Task: estimate the DFT-HSE06 result for Hf$_{3}$Ru$_{4}$Zn [R-3m] (biaxial ε$_{∥}$ = +3%, (0001) plane).
Answer: computed band-gap energy 0.0 eV